[GGA-PBEsol] orthorhombic PbSn2Se2Te (Cmc2_1): unit-cell volume (24 atoms) = 707.8 Å³
[GGA-PBEsol] SrCuBi (Cmcm): unit-cell volume = 320.7 Å³, number of atoms in the cell = 12